At the r2SCAN+rVV10 level, HfGeO4 (I41/a) shows a CB to CB+1 separation ΔE at the CBM k-point of 0.79 eV, a minimum splitting between the top two valence bands near the VBM of 0.00 eV, an effective hole mass mh* along the direction of smallest mass of 2.30 m_0, a highest hole effective mass in any crystal direction of 30.52 m_0, an absolute VBM offset between spin channels of 0.00 eV and a separation ΔE between the top valence band and the next lower band at the hole band edge of 0.00 eV.